Formula; Space group; Theory; Mean onsite force constant of the strontium atoms [N/m]; Mean onsite force constant of the lead atoms [N/m]; Mean onsite force constant of the oxygen atoms [N/m]
O5PbSr4; I4, No. 79; r2SCAN meta-GGA; 117; 120; 85